{"formula": "La₂Co₂I", "sg": "P6₃/mmc, No. 194", "xc": "DFT-r2SCAN", "cell volume (Z = 2) [Å³]": 265.2, "volume per atom [Å³]": 26.52}
{"formula": "Y3CuPd3Ga4", "sg": "Imm2", "xc": "PET-MAD-S 1.6 (machine-learned potential)", "cell volume [Å³]": 409.8, "number of formula units Z": 2}
{"formula": "Sr₂CuTeO₆", "sg": "I4/m, No. 87", "xc": "DFT-r2SCAN", "cell volume (Z = 2) [Å³]": 251.2}
{"formula": "Mn₂SnBi₂", "sg": "Ibam, No. 72", "xc": "DFT-r2SCAN", "cell volume (Z = 4) [Å³]": 496.6}
{"formula": "CaLaPt", "sg": "P4/mmm, No. 123", "xc": "DFT-r2SCAN", "cell volume (Z = 1) [Å³]": 99.87}
{"formula": "BaCaSi", "sg": "Pnma, No. 62", "xc": "DFT-r2SCAN", "cell volume [Å³]": 396.8, "number of formula units Z": 4}
{"formula": "Ta₂Nb₃Si₃B", "sg": "Cmcm, No. 63", "xc": "DFT-PBE", "cell volume [Å³]": 533.9, "number of atoms in the cell": 36}
{"formula": "CuZn₂Au₃Si₂Te₈", "sg": "P4̄, No. 81", "xc": "DFT-HSE06", "cell volume [Å³]": 459.8, "number of atoms in the cell": 16}
{"formula": "Mn2CoNi9", "sg": "P4/mmm", "xc": "DFT-r2SCAN", "cell volume (Z = 1) [Å³]": 132.1, "volume per atom [Å³]": 11.01}
{"formula": "Co3PtSiGe", "sg": "Pm", "xc": "DFT-PBE", "cell volume [Å³]": 147.3, "number of formula units Z": 2, "volume per atom [Å³]": 12.28}
{"formula": "LiBiO3", "sg": "R-3c", "xc": "WC", "cell volume (hexagonal axes) [Å³]": 370.3, "number of atoms in the cell": 30}
{"formula": "Au₃Pd₇", "sg": "C2/m, No. 12", "xc": "HISS", "cell volume (20 atoms) [Å³]": 313.9, "volume per atom [Å³]": 15.70}
{"formula": "AgCu5", "sg": "R32", "xc": "PET-OMAD-S (machine-learned potential)", "cell volume (hexagonal axes, Z = 3) [Å³]": 221.2, "volume per atom [Å³]": 12.29}
{"formula": "HgSnBi₂", "sg": "I4̄2d, No. 122", "xc": "r²SCAN+rVV10", "cell volume [Å³]": 604.2, "number of atoms in the cell": 16}
{"formula": "Rb2CsKAg4S4", "sg": "C2/m", "xc": "r²SCAN+SOC", "cell volume [Å³]": 654.5, "number of formula units Z": 2}
{"formula": "gamma-Mg₂SiO₄", "xc": "PET-OMat-S (machine-learned potential)", "cell volume (Z = 8) [Å³]": 541.7}
{"formula": "In₃GaAsSb₃", "sg": "Pm, No. 6", "xc": "SOGGA", "cell volume [Å³]": 248.9, "number of atoms in the cell": 8}
{"formula": "Zr2Ti2NbN5", "sg": "Immm", "xc": "PET-OMAD-S (machine-learned potential)", "cell volume [Å³]": 211.8, "number of atoms in the cell": 20}
{"formula": "TaV₂ Laves phase", "sg": "Fd3̄m, No. 227", "xc": "r²SCAN+SOC", "cell volume (24 atoms) [Å³]": 357.0}
{"formula": "ZrSnGe4Si2O16", "sg": "Cm", "xc": "SevenNet-0 (machine-learned potential)", "cell volume [Å³]": 482.0, "number of formula units Z": 2}
{"formula": "SrCa₃Cd₂O₆", "sg": "C2/m, No. 12", "xc": "DFT-r2SCAN", "cell volume [Å³]": 336.5, "number of atoms in the cell": 24}
{"formula": "BaMg4GeSi2", "sg": "P4/mmm", "xc": "DFT-PBEsol", "cell volume (8 atoms) [Å³]": 180.4, "volume per atom [Å³]": 22.54}
{"formula": "YNb₂Ru₃", "sg": "P4/mmm, No. 123", "xc": "rev-vdW-DF2", "cell volume [Å³]": 102.5, "number of atoms in the cell": 6}
{"formula": "WNbGe2Si2", "sg": "Amm2", "xc": "PET-OMAD-S (machine-learned potential)", "cell volume (24 atoms) [Å³]": 350.9}
{"formula": "Ca₂NCl", "sg": "R3̄m, No. 166", "xc": "DFT-r2SCAN", "cell volume (hexagonal axes, 12 atoms) [Å³]": 227.2, "volume per atom [Å³]": 18.93}
{"formula": "Na2La2Zr3O10", "sg": "I4/mmm", "xc": "DFT-r2SCAN", "cell volume (34 atoms) [Å³]": 497.0}
{"formula": "Al₄SnSiSe₂", "sg": "I4̄, No. 82", "xc": "PET-OMat-S (machine-learned potential)", "cell volume [Å³]": 412.4, "number of formula units Z": 2, "volume per atom [Å³]": 25.78}
{"formula": "Rb₂NaCaF₆", "sg": "Fm3̄m, No. 225", "xc": "PET-OMAD-S (machine-learned potential)", "cell volume (Z = 4) [Å³]": 698.9}
{"formula": "GaAl₂As₃", "sg": "P3m1, No. 156", "xc": "PBE+D3(BJ)-ATM+SOC", "cell volume [Å³]": 137.0, "number of formula units Z": 1}
{"formula": "BaSr₃S₂H₄", "sg": "Cm, No. 8", "xc": "DFT-r2SCAN", "cell volume (20 atoms) [Å³]": 447.1}
{"formula": "Ta2RuNiSn2", "sg": "I-42d", "xc": "DFT-r2SCAN", "cell volume (24 atoms) [Å³]": 447.3}
{"formula": "Hg₂O", "sg": "P3̄m1, No. 164", "xc": "r²SCAN+rVV10", "cell volume [Å³]": 50.70, "number of atoms in the cell": 3}